DFT results

crystal	space group	theory	remark	total magnetic moment per formula unit [μB]
K4CdO3	Cc	DFT-r2SCAN	-	0.00
V3PdSb3	P-1	r2SCAN+rVV10	-	0.00
tetragonal Nd2MgZnSb2O2	P-4m2	DFT-HSE06	4f moments left out	0.00
tetragonal strontium peroxide	I4/m	DFT-r2SCAN	-	0.00
ScHfRh2	Fm-3m	DFT-r2SCAN	-	0.00
NdTh2As3	Immm	r2SCAN+rVV10	4f moments left out	0.00
cubic Y3GaN	Pm-3m	r2SCAN+rVV10	-	0.00
orthorhombic Fe3GaGe2	Cmmm	DFT (LDA)	another spin order may be lower	4.40
trigonal Pa2ZrO6S	P-3m1	r2SCAN+rVV10	-	0.00
ilmenite-type ZnMnO3	-	r2SCAN+U	-	3.0
SrLaScO4	C2/m	DFT-r2SCAN	-	0.00
rhombohedral CsPuBr6	R-3m	r2SCAN+rVV10	-	0.00